Computed values

r2SCAN+rVV10 run on C20H22Cl2CuN2O2 (P-1) finished: effective density of states at the valence band edge at 300 K = 1.6e+20 cm^-3, separation of the two highest valence bands in the VBM spin channel = 0.12 eV, energy separation between the spin-up and spin-down valence-band maxima = 0.08 eV
r2SCAN+rVV10 run on CsPuSe3Sn (#11) finished: effective density of states at the valence band edge at 300 K = 6.3e+19 cm^-3, separation of the two highest valence bands in the VBM spin channel = 0.24 eV, energy separation between the spin-up and spin-down valence-band maxima = 0.62 eV
r2SCAN+rVV10 run on CeScSe4Tl2 (#10) finished: effective density of states at the valence band edge at 300 K = 1.1e+21 cm^-3, separation of the two highest valence bands in the VBM spin channel = 0.51 eV, energy separation between the spin-up and spin-down valence-band maxima = 0.50 eV
r2SCAN+rVV10 run on Ac6MnS14Si2 (#143) finished: effective density of states at the valence band edge at 300 K = 3.7e+20 cm^-3, separation of the two highest valence bands in the VBM spin channel = 0.00 eV, energy separation between the spin-up and spin-down valence-band maxima = 0.54 eV
r2SCAN+U run on MgV4O10·4H2O (#2) finished: effective density of states at the valence band edge at 300 K = 1.9e+20 cm^-3, separation of the two highest valence bands in the VBM spin channel = 0.08 eV, energy separation between the spin-up and spin-down valence-band maxima = 1.98 eV
r2SCAN+U+rVV10 run on Br8Co2Np (#12) finished: effective density of states at the valence band edge at 300 K = 1.8e+20 cm^-3, separation of the two highest valence bands in the VBM spin channel = 0.11 eV, energy separation between the spin-up and spin-down valence-band maxima = 0.03 eV